Calculated properties

PBEsol gives trigonal Mg3Au2Hg2Sb4 (space group P-3m1, No. 164) (remark: doubtful: the average over energy may be far from the value at the Fermi level itself, and can even change the other way) a DOS near EF (about ±0.4 eV) of 0.360 states/eV per atom.
PBEsol predicts that orthorhombic LuTaN2O (space group Pmc21, No. 26) has an aggregate shear-wave velocity VS of 2.951 km s⁻¹ and a θD from elastic constants of 424.2 K.